Computed values

According to r2SCAN, Ga2AgAsTe2 (I-4m2) has a lowest optical phonon frequency at Γ (imaginary shown as negative) of 29.99 cm^-1. At the r²SCAN+rVV10 level, Im-3m Mo(110) on top of P-3m1 SrMg2Sb2(10-11), lattice match 2 shows a minimum interfacial distance of 2.70 angstrom and an interfacial dipole shift of 1.74 eV. According to r²SCAN+U, Ni2MnIrO8 (Cmmm) has an interband imaginary permittivity ε″ at 3 eV of 4.3 and an interband imaginary permittivity ε″ at 5 eV of 5.7. According to r²SCAN+U, CuAg2O2 (Immm) has an atomic volume of 12.9 Å3/atom. At the r²SCAN+rVV10 with HSE06 band edges level, C2221 Y3TaO7(010)/Cm AlGa3N4(010) [wurtzite (11-20)] shows a VBO (Y3TaO7 relative to AlGa3N4) of -0.28 eV and a CBO (Y3TaO7 relative to AlGa3N4) of 1.05 eV. At the r²SCAN+U shifted to the HSE06 gap level, Mn2(CO3)3 (P1) shows a 589 nm refractive index for polarization 61° off the c-axis of 1.78, a RI at 589 nm (vibration direction 22° from b) of 1.97 and a 589 nm refractive index for polarization 37° off the c-axis of 2.20. At the r²SCAN+U level, U2ZnBa3O9 (P-3m1) shows a hole eff. mass (c direction) of 45 m_0. According to r2SCAN, AlPtO4 (I41md) (for T = 600 K) has a cubic anharmonic force as a percentage of the harmonic force at classical thermal displacements of 16, a 100 × τ_4ph⁻¹/τ_total⁻¹ for heat-carrying modes of 4 and a percentage of lattice thermal conductivity from wave-like tunnelling of 3. According to r2SCAN, K2HfZr2S6 (C2/m) has an E_f of -1.82 eV/atom. At the HSE06 level, C11b AlCr2 (+1.5% axial strain in the [001] direction) shows an atomic volume of 12.3 Å3/atom. According to r²SCAN+rVV10, PaTe2 (P-3m1) has an atomic volume of 37.5 Å3/atom. According to r2SCAN, Nb2CSb MAX phase has an atomic volume of 16.0 Å3/atom. According to r2SCAN, Al8Au3Ca3 (C2/m) has an elastic shear modulus of 45.8 GPa, a modulus of elasticity in tension of 116 GPa, a Poisson's ratio of 0.26, a mass per unit volume of 5.66 g cm⁻³, a bulk modulus of 80.0 GPa and an elastic anisotropy (universal index) of 0.59. According to r2SCAN, ordered Cd0.5Zn0.5In2O4 (R3m) (biaxial ε_∥ = +1.6%, (0001) plane) has an atomic volume of 13.5 Å3/atom. According to HSE06, Pr3Sb5O12 (I-43m) (remark: 4f levels left out) has a calculated bandgap energy of 4.28 eV. According to HSEsol, the (11-20) surface plane of ZrYB4 (P6/mmm) (4.8 Å thin film) has a calculated bandgap energy of 0.00 eV. At the r²SCAN+U level, TcCr2AsO6 (P1) shows an energy above the ground-state hull of 270 meV/atom and a mass per unit volume of 5.42 g cm⁻³. According to r²SCAN+rVV10, PbRb2IBr6 (P-1) has a calculated band gap including spin-orbit coupling of 0.00 eV. According to r2SCAN, stannite-type SnHgCu2S4 has a combined compliance S11 + S12 (0 K) of 14.2 1/TPa, a S13 at 0 K of -9.55 1/TPa and a S33 at 0 K of 24.1 1/TPa. According to r²SCAN+rVV10 with HSE06 band edges, Cmcm BaPdS2(010)/R-3m GaGeTe(0001) has a VBO (BaPdS2 relative to GaGeTe) of -0.278 eV and a CBO (BaPdS2 relative to GaGeTe) of 0.120 eV. According to r²SCAN+U, LiFe(AsO4)(OH) (P-1) has a largest spin magnetic moment in an atom-centered sphere of 4.06 Bohr magnetons. At the HSE06 level, CuNi4Sc (F-43m) shows a calculated bandgap energy of 0.00 eV. At the Boltzmann equation in PET-MAD, on a structure that the potential relaxed and DFT didn't level, Pt3Sr2O8 (C2/m) (temperature: 300) shows a proportion of lattice thermal conductivity due to interband phonon tunnelling at 300 K (Boltzmann transport, machine-learned interatomic potential) of 1.51 %, a fraction of the scattering of heat-carrying phonons arising from four-phonon (4ph) processes at 300 K in a Boltzmann transport calculation with a machine learning interatomic potential (MLIP) of 4.4 %, a Λ at κ_cum/κ_L = 0.5 (MLP-based phonon BTE, 300 K) of 65.7 nm, a lattice thermal conductivity along the a axis at 300 K from the Boltzmann transport equation with a machine learning interatomic potential of 6.76 W/mK, a lattice contribution to the thermal conductivity along b at 300 K (Boltzmann transport, ML interatomic potential) of 11.68 W/mK and a MLIP-based BTE lattice thermal conductivity along c at 300 K of 12.03 W/mK. At the mBJ level, Zn2HgSe3 (Imm2) shows a calculated E_g^dir − E_g (mBJ) of 0.00 eV.